Simulation summary

MnNi7 (space group R-3m) / PBEsol / density ρ 9.138 g/cc / ⟨d$_{NN}$⟩ 2.461 Å / cell length a 4.930 Å / c 24.13 Å / average nearest-neighbor distance at the 12-coordinate Ni site 2.464 Å
chalcopyrite CdSiSb$_2$ / r²SCAN's bands fitted to HSE06's (with spin-orbit coupling) / bandgap of the input band structure (HSE06 with SOC) 1.10 eV
NbSe (space group P$\bar{6}$m2, hexagonal) / HSE06 / average DOS within approximately ±0.4 eV of the Fermi level 0.508 states/eV per atom
Nd$_2$Si$_2$O$_7$ (space group P2$_1$/c, monoclinic) / HSE06 / ε$_{inf}$ 3.33 / refraction index 1.82 / refractive index anisotropy (Δn) 0.033 / reflectivity below the band gap 0.085 / electronic polarizability 14.3 Å³ per formula unit